Computed values

At the r2SCAN+rVV10, harmonic, at constant volume level, CdAg2GeTe2Se2 in C2, no. 5 shows a CV(298 K) from r2SCAN harmonic phonons of 192.8 J/(mol K).
At the r2SCAN, harmonic, at constant volume level, FeSi-type ruthenium monosilicide (RuSi) in P213, no. 198 shows a CV(298 K) from r2SCAN harmonic phonons of 42.8 J/(mol K).
At the r2SCAN, harmonic, at constant volume level, strontium difluoride (SrF2) in P-62m, no. 189 shows a CV(298 K) from r2SCAN harmonic phonons of 67.8 J/(mol K). Measurements on SrF2 (Fm-3m) find a heat capacity of 69.9 J/(mol K) (295 K).
According to r2SCAN, harmonic, at constant volume, Pd3K2Te4 in Fddd, no. 70 (element: K) has a CV(298 K) from r2SCAN harmonic phonons of 218.7 J/(mol K).
According to r2SCAN, harmonic, at constant volume, Nb3HfC4 in Pm-3m, no. 221 has a CV(298 K) from r2SCAN harmonic phonons of 148.8 J/(mol K).
At the r2SCAN, harmonic, at constant volume level, Au4Ti4N3 in R-3m, no. 166 shows a CV(298 K) from r2SCAN harmonic phonons of 229 J/(mol K).
At the r2SCAN+rVV10, harmonic, at constant volume level, InCd2NaTe4 in I-42m, no. 121 shows a CV(298 K) from r2SCAN harmonic phonons of 193.6 J/(mol K).
At the r2SCAN, harmonic, at constant volume level, Co2ZnGe in Fm-3m shows a CV(298 K) from r2SCAN harmonic phonons of 92.4 J/(mol K).
At the r2SCAN, harmonic, at constant volume level, Sc7GeS5 in Cmcm shows a CV(298 K) from r2SCAN harmonic phonons of 292 J/(mol K).
At the r2SCAN, harmonic, at constant volume level, CaAl2O4 in P21/m shows a CV(298 K) from r2SCAN harmonic phonons of 119.7 J/(mol K). Experiment gives CaAl2O4 (P21/c) a heat capacity of 120.8 J/(mol K) (298.15 K).
According to r2SCAN, harmonic, at constant volume, ZrLuBa2HO5 in Pmma, no. 51 has a CV(298 K) from r2SCAN harmonic phonons of 200 J/(mol K).
At the r2SCAN+rVV10, harmonic, at constant volume level, Ga2Mg3S6 in R-3m, no. 166 shows a CV(298 K) from r2SCAN harmonic phonons of 244 J/(mol K).
At the r2SCAN, harmonic, at constant volume level, Ta3Au2C2 in P-3m1 shows a CV(298 K) from r2SCAN harmonic phonons of 145.6 J/(mol K).
At the r2SCAN+rVV10, harmonic, at constant volume level, HgBa3Te3 in P4/nmm, no. 129 shows a CV(298 K) from r2SCAN harmonic phonons of 172.2 J/(mol K).
At the r2SCAN, harmonic, at constant volume level, HfGe2O6 in C2/c shows a CV(298 K) from r2SCAN harmonic phonons of 162.0 J/(mol K).
According to r2SCAN+rVV10, harmonic, at constant volume, InGeTe in P3m1, no. 156 has a CV(298 K) from r2SCAN harmonic phonons of 73.8 J/(mol K).